{"compound": "strontium yttrium niobate (Sr₂YNbO₆)", "space_group": "P2₁/c", "method": "hybrid DFT (HSE06)", "ε_∞": 4.00, "refractive index": 2.00, "refractive index anisotropy (Δn)": 0.009, "reflectivity below the band gap": 0.111, "electronic polarizability α_e [Å³ per formula unit]": 16.8}
{"compound": "KIn₅S₈", "space_group": "C2/m", "method": "hybrid DFT (HSE06)", "ε_∞": 5.87, "refractive index": 2.42, "refractive index anisotropy (Δn)": 0.113, "reflectivity below the band gap": 0.173, "electronic polarizability α_e [Å³ per formula unit]": 49.6}
{"compound": "KNiH9C2O10", "space_group": "P-1", "method": "r²SCAN+U and HSE06", "remark": "has imaginary modes", "ε_∞": 2.38, "refractive index": 1.54, "refractive index anisotropy (Δn)": 0.142, "reflectivity below the band gap": 0.045, "electronic polarizability α_e [Å³ per formula unit]": 15.4, "frequency of the highest polar LO mode [1/cm]": 3562}
{"compound": "SrScS₂F", "space_group": "P4/mmm", "method": "DFT (r2SCAN)", "ε_∞": 5.20, "ionic dielectric constant": 24.7, "refractive index": 2.28, "refractive index anisotropy (Δn)": 0.432, "reflectivity below the band gap": 0.152, "electronic polarizability α_e [Å³ per formula unit]": 14.4}
{"compound": "Ag₅(BF₄)₂F₄", "space_group": "P1̄", "method": "hybrid DFT (HSE06)", "ε_∞": 2.72, "refractive index": 1.65, "refractive index anisotropy (Δn)": 0.142, "reflectivity below the band gap": 0.060, "electronic polarizability α_e [Å³ per formula unit]": 21.7}
{"compound": "LB4 (Li₂B₄O₇)", "space_group": "I4₁cd", "method": "DFT (r2SCAN)", "ε_∞": 2.51, "ionic dielectric constant": 3.65, "refractive index": 1.58, "refractive index anisotropy (Δn)": 0.053, "reflectivity below the band gap": 0.051, "electronic polarizability α_e [Å³ per formula unit]": 9.34, "experiment": "refractive index 1.5968 (at 1100 nm, in the basal plane, 293 K), size of the birefringence 0.055 (at 1014 nm)"}
{"compound": "Er(SeO₃)F", "space_group": "P2₁/c", "method": "DFT (r2SCAN)", "ε_∞": 3.42, "ionic dielectric constant": 6.99, "refractive index": 1.85, "refractive index anisotropy (Δn)": 0.149, "reflectivity below the band gap": 0.089, "electronic polarizability α_e [Å³ per formula unit]": 8.37}
{"compound": "CaSbF₅", "space_group": "Cc", "method": "DFT (r2SCAN)", "ε_∞": 2.34, "ionic dielectric constant": 4.98, "refractive index": 1.53, "refractive index anisotropy (Δn)": 0.060, "reflectivity below the band gap": 0.044, "electronic polarizability α_e [Å³ per formula unit]": 8.58}
{"compound": "NASICON-type AgSn₂(PO₄)₃", "method": "hybrid DFT (HSE06)", "ε_∞": 2.71, "refractive index": 1.65, "refractive index anisotropy (Δn)": 0.020, "reflectivity below the band gap": 0.060, "electronic polarizability α_e [Å³ per formula unit]": 21.2}
{"compound": "CoAsO₄", "space_group": "C2/m", "method": "hybrid DFT (HSE06)", "ε_∞": 4.37, "refractive index": 2.09, "refractive index anisotropy (Δn)": 0.674, "reflectivity below the band gap": 0.124, "electronic polarizability α_e [Å³ per formula unit]": 7.74}
{"compound": "Zn5TeSe4", "space_group": "R3m", "method": "DFT (r2SCAN)", "ε_∞": 6.77, "ionic dielectric constant": 3.09, "refractive index": 2.60, "refractive index anisotropy (Δn)": 0.008, "reflectivity below the band gap": 0.198, "electronic polarizability α_e [Å³ per formula unit]": 37.5}
{"compound": "CsCoCl₃·2H₂O", "space_group": "Pcca", "method": "r²SCAN+U and HSE06", "ε_∞": 2.69, "ionic dielectric constant": 3.66, "refractive index": 1.64, "refractive index anisotropy (Δn)": 0.090, "reflectivity below the band gap": 0.059, "electronic polarizability α_e [Å³ per formula unit]": 15.7}